Calculated properties

molybdenum(III) fluoride (space group R-3c)
functional: PBE
volume of the unit cell (hexagonal axes, 24 atoms): 333.8 Å³

CuAg3Zn4 (space group P4/mmm)
functional: r2SCAN
volume of the unit cell (Z = 1): 117.9 Å³

CuMoCl4 (space group P21/c)
functional: r2SCAN+U+rVV10
volume of the unit cell (Z = 2): 263.6 Å³
volume per atom: 21.97 Å³

GaB2N2P (space group P3m1)
functional: rev-vdW-DF2
volume of the unit cell: 57.06 Å³
number of formula units Z: 1

FrK5I6 (space group C2/m)
functional: r2SCAN+rVV10
volume of the unit cell: 1100 Å³
number of atoms in the cell: 24
volume per atom: 45.83 Å³

HfPd2Zn (space group I4/mmm)
functional: r2SCAN
volume of the unit cell: 126.1 Å³
number of formula units Z: 2
volume per atom: 15.76 Å³

Ti5Al2C2N (space group R-3m)
functional: r2SCAN
volume of the unit cell (hexagonal axes): 385.8 Å³
number of atoms in the cell: 30

Na3HF2 (space group Immm)
functional: SevenNet-0 (machine-learned potential)
volume of the unit cell (12 atoms): 159.4 Å³
volume per atom: 13.28 Å³

zinc telluride (space group P63mc)
functional: PBEsol
volume of the unit cell (8 atoms): 221.9 Å³

MgSc2Au (space group Fm-3m)
functional: HSE06
volume of the unit cell: 329.3 Å³
number of atoms in the cell: 16

TlInI2 (space group P4/mmm)
functional: MACE-MPA-0 (machine-learned potential)
volume of the unit cell: 156.6 Å³
number of atoms in the cell: 4

NiICl4 (space group C2/c)
functional: r2SCAN+U+rVV10
volume of the unit cell (24 atoms): 631.4 Å³

rhombohedral germanium(II) telluride
functional: PBE
volume of the unit cell (hexagonal axes): 167.2 Å³
number of formula units Z: 3

K5As2O4(N3)3 (space group P1)
functional: r2SCAN+rVV10
volume of the unit cell (20 atoms): 345.6 Å³
volume per atom: 17.28 Å³

PbZnTe2 (space group R3m)
functional: MACE-MPA-0 (machine-learned potential)
volume of the unit cell (hexagonal axes): 452.4 Å³
number of atoms in the cell: 12

Ra3Sr3Se2O4 (space group P-1)
functional: r2SCAN
volume of the unit cell (Z = 1): 329.8 Å³

Hg2Ge2P3Sb (space group C2)
functional: HISS+SOC
volume of the unit cell: 379.7 Å³
number of atoms in the cell: 16
volume per atom: 23.73 Å³

RbTi2(PO4)3 (space group R-3c)
functional: r2SCAN+rVV10
volume of the unit cell (hexagonal axes, 108 atoms): 1412 Å³
volume per atom: 13.07 Å³

Cd4HgTe5 (space group I-4m2)
functional: Stillinger-Weber (force field)
volume of the unit cell: 678.5 Å³
number of formula units Z: 2

RbLiSnBrCl5 (space group P1)
functional: HSE06
volume of the unit cell: 282.7 Å³
number of formula units Z: 1

Li2Ba2SbBi (space group P-6m2)
functional: HSE06
volume of the unit cell: 195.1 Å³
number of formula units Z: 1
volume per atom: 32.51 Å³

CuMnFeO4 (space group P4122)
functional: r2SCAN+U
volume of the unit cell (28 atoms): 293.2 Å³
volume per atom: 10.47 Å³

TiRh2Fe (space group C2/m)
functional: r2SCAN
remark: doubtful: it relaxed to a cell whose proportions differ from the given one's by over 8%
volume of the unit cell: 111.2 Å³
number of atoms in the cell: 8
volume per atom: 13.89 Å³

B20 RuGe (space group P213)
functional: r2SCAN
volume of the unit cell (Z = 4): 114.4 Å³